Calculated properties

Formula, Space group, Functional, Remark, Result
IrV2S6, P-1, r2SCAN+rVV10 shifted to the HSE06 gap, -, computed onset above band gap 0.07 eV; onset of direct absorption at 10 per μm 1.52 eV; direct absorption at 589 nm 24 per μm; efficiency of an ideal solar cell 0.5 μm thick by direct absorption 31.4 %
BaCaTe2, R3m, r2SCAN+rVV10 shifted to the HSE06 gap, -, computed onset above band gap 0.55 eV; onset of direct absorption at 10 per μm 3.14 eV; direct absorption at 589 nm 0.00 per μm; efficiency of an ideal solar cell 0.5 μm thick by direct absorption 5.1 %
CaNb2N4, "Cmcm, No. 63", r2SCAN shifted to the HSE06 gap, -, computed onset above band gap 0.63 eV; onset of direct absorption at 10 per μm 2.10 eV; direct absorption at 589 nm 10 per μm; efficiency of an ideal solar cell 0.5 μm thick by direct absorption 15.8 %
Mn2Ga2S5, "P-3m1, No. 164", r2SCAN+rVV10 shifted to the HSE06 gap, -, computed onset above band gap 0.69 eV; onset of direct absorption at 10 per μm 3.14 eV; direct absorption at 589 nm 0.24 per μm; efficiency of an ideal solar cell 0.5 μm thick by direct absorption 11.9 %
Zr2Br3Cl, "Pmn21, No. 31", r2SCAN+rVV10 shifted to the HSE06 gap, -, computed onset above band gap 0.18 eV; onset of direct absorption at 10 per μm 1.40 eV; direct absorption at 589 nm 17 per μm; efficiency of an ideal solar cell 0.5 μm thick by direct absorption 28.0 %
KTl2NpBr8, "C2/m, No. 12", r2SCAN+rVV10 shifted to the HSE06 gap, -, computed onset above band gap 0.71 eV; onset of direct absorption at 10 per μm 1.77 eV; direct absorption at 589 nm 4.0 per μm; efficiency of an ideal solar cell 0.5 μm thick by direct absorption 10.2 %
Cd3TeO6, P21/c, r2SCAN shifted to the HSE06 gap, -, computed onset above band gap 0.88 eV; onset of direct absorption at 10 per μm 3.92 eV; direct absorption at 589 nm 0.00 per μm; efficiency of an ideal solar cell 0.5 μm thick by direct absorption 3.3 %
MgCoTeO6, "P-31c, No. 163", r2SCAN+U shifted to the HSE06 gap, -, computed onset above band gap 0.01 eV; onset of direct absorption at 10 per μm 2.82 eV; direct absorption at 589 nm 0.00 per μm; efficiency of an ideal solar cell 0.5 μm thick by direct absorption 9.1 %
AgF, P63/mcm, r2SCAN shifted to the HSE06 gap, -, computed onset above band gap 0.43 eV; onset of direct absorption at 10 per μm 2.49 eV; direct absorption at 589 nm 1.0 per μm; efficiency of an ideal solar cell 0.5 μm thick by direct absorption 15.0 %
Ba2PtSe, "P4/mmm, No. 123", r2SCAN+rVV10 shifted to the HSE06 gap, -, computed onset above band gap 0.02 eV; onset of direct absorption at 10 per μm 1.83 eV; direct absorption at 589 nm 14 per μm; efficiency of an ideal solar cell 0.5 μm thick by direct absorption 29.5 %
Li2NdTmSe4, "P2/m, No. 10", r2SCAN shifted to the HSE06 gap, 4f levels left out, computed onset above band gap 0.91 eV; onset of direct absorption at 10 per μm 3.35 eV; direct absorption at 589 nm 0.00 per μm; efficiency of an ideal solar cell 0.5 μm thick by direct absorption 5.1 %
Tl2CdSnTe4, "I-42m, No. 121", r2SCAN+rVV10 shifted to the HSE06 gap, -, computed onset above band gap 0.64 eV; onset of direct absorption at 10 per μm 1.90 eV; direct absorption at 589 nm 17 per μm; efficiency of an ideal solar cell 0.5 μm thick by direct absorption 14.1 %
Cs7Fe4S8, "Cc, No. 9", r2SCAN+rVV10 shifted to the HSE06 gap, -, computed onset above band gap 0.36 eV; onset of direct absorption at 10 per μm 2.30 eV; direct absorption at 589 nm 0.00 per μm; efficiency of an ideal solar cell 0.5 μm thick by direct absorption 12.7 %
LaBi3O4I4, "Amm2, No. 38", r2SCAN shifted to the HSE06 gap + SOC, -, computed onset above band gap 0.14 eV; onset of direct absorption at 10 per μm 2.83 eV; direct absorption at 589 nm 1.1 per μm; efficiency of an ideal solar cell 0.5 μm thick by direct absorption 19.7 %
CsCoRhSe3, "P21/m, No. 11", r2SCAN+rVV10 shifted to the HSE06 gap, -, computed onset above band gap 0.19 eV; onset of direct absorption at 10 per μm 2.03 eV; direct absorption at 589 nm 9.5 per μm; efficiency of an ideal solar cell 0.5 μm thick by direct absorption 20.8 %
Ni2CrTi3(PO4)6, "R3, No. 146", r2SCAN+U shifted to the HSE06 gap, -, computed onset above band gap 0.00 eV; onset of direct absorption at 10 per μm 1.47 eV; direct absorption at 589 nm 0.00 per μm; efficiency of an ideal solar cell 0.5 μm thick by direct absorption 11.8 %
Y2OTe2, Ibam, r2SCAN+rVV10 shifted to the HSE06 gap, -, computed onset above band gap 1.51 eV; efficiency of an ideal solar cell 0.5 μm thick by direct absorption 3.3 %
AcFeTcO6, "P312, No. 149", r2SCAN+U shifted to the HSE06 gap, -, computed onset above band gap 0.00 eV; onset of direct absorption at 10 per μm 1.42 eV; direct absorption at 589 nm 1.3 per μm; efficiency of an ideal solar cell 0.5 μm thick by direct absorption 31.8 %
Sr2ZnTiS5, "Cmc21, No. 36", r2SCAN shifted to the HSE06 gap, -, computed onset above band gap 0.14 eV; onset of direct absorption at 10 per μm 2.16 eV; direct absorption at 589 nm 6.5 per μm; efficiency of an ideal solar cell 0.5 μm thick by direct absorption 29.2 %
Sr3Cr2ZrO9, C2, r2SCAN+U shifted to the HSE06 gap, -, computed onset above band gap 0.23 eV; onset of direct absorption at 10 per μm 2.71 eV; direct absorption at 589 nm 0.00 per μm; efficiency of an ideal solar cell 0.5 μm thick by direct absorption 9.7 %
C8H16Cl2O4Pu, "P-1, No. 2", r2SCAN+rVV10 shifted to the HSE06 gap, -, computed onset above band gap 0.03 eV; onset of direct absorption at 10 per μm 3.38 eV; direct absorption at 589 nm 0.00 per μm; efficiency of an ideal solar cell 0.5 μm thick by direct absorption 7.6 %
Ba3Bi2O6, "I4/mmm, No. 139", r2SCAN shifted to the HSE06 gap + SOC, -, computed onset above band gap 0.29 eV; onset of direct absorption at 10 per μm 2.58 eV; direct absorption at 589 nm 4.7 per μm; efficiency of an ideal solar cell 0.5 μm thick by direct absorption 23.8 %
Ba2BeSb2, "Ibam, No. 72", r2SCAN+rVV10 shifted to the HSE06 gap, -, computed onset above band gap 0.17 eV; onset of direct absorption at 10 per μm 1.83 eV; direct absorption at 589 nm 17 per μm; efficiency of an ideal solar cell 0.5 μm thick by direct absorption 24.8 %
MnIn2Cl4, "Pbam, No. 55", r2SCAN+U+rVV10 shifted to the HSE06 gap, -, computed onset above band gap 0.41 eV; onset of direct absorption at 10 per μm 3.63 eV; direct absorption at 589 nm 0.055 per μm; efficiency of an ideal solar cell 0.5 μm thick by direct absorption 13.3 %
GdLu3S6, "P21/m, No. 11", r2SCAN shifted to the HSE06 gap, -, computed onset above band gap 0.74 eV; onset of direct absorption at 10 per μm 3.57 eV; direct absorption at 589 nm 0.045 per μm; efficiency of an ideal solar cell 0.5 μm thick by direct absorption 9.6 %
LiBeAs, "P4/nmm, No. 129", r2SCAN shifted to the HSE06 gap, -, computed onset above band gap 1.20 eV; onset of direct absorption at 10 per μm 3.74 eV; direct absorption at 589 nm 0.060 per μm; efficiency of an ideal solar cell 0.5 μm thick by direct absorption 5.7 %
Sr3GeO, "Imma, No. 74", r2SCAN+rVV10 shifted to the HSE06 gap, -, computed onset above band gap 0.06 eV; onset of direct absorption at 10 per μm 1.30 eV; direct absorption at 589 nm 26 per μm; efficiency of an ideal solar cell 0.5 μm thick by direct absorption 17.9 %
Sr2Ca3P4, "P21/c, No. 14", r2SCAN shifted to the HSE06 gap, -, computed onset above band gap 0.25 eV; onset of direct absorption at 10 per μm 2.70 eV; direct absorption at 589 nm 3.5 per μm; efficiency of an ideal solar cell 0.5 μm thick by direct absorption 23.4 %
Ag2TiTe3, "C2/m, No. 12", r2SCAN+rVV10 shifted to the HSE06 gap, -, computed onset above band gap 0.27 eV; onset of direct absorption at 10 per μm 1.06 eV; direct absorption at 589 nm 33 per μm; efficiency of an ideal solar cell 0.5 μm thick by direct absorption 16.3 %
Fr5AgO2Se, "P4/mmm, No. 123", r2SCAN+rVV10 shifted to the HSE06 gap, -, computed onset above band gap 1.02 eV; onset of direct absorption at 10 per μm 3.21 eV; direct absorption at 589 nm 0.013 per μm; efficiency of an ideal solar cell 0.5 μm thick by direct absorption 5.1 %
LaFeN3, "C2/m, No. 12", r2SCAN shifted to the HSE06 gap, -, computed onset above band gap 0.06 eV; onset of direct absorption at 10 per μm 2.08 eV; direct absorption at 589 nm 11 per μm; efficiency of an ideal solar cell 0.5 μm thick by direct absorption 26.1 %
CuAsS2, "R-3, No. 148", r2SCAN shifted to the HSE06 gap, -, computed onset above band gap 0.25 eV; onset of direct absorption at 10 per μm 2.73 eV; direct absorption at 589 nm 1.8 per μm; efficiency of an ideal solar cell 0.5 μm thick by direct absorption 17.7 %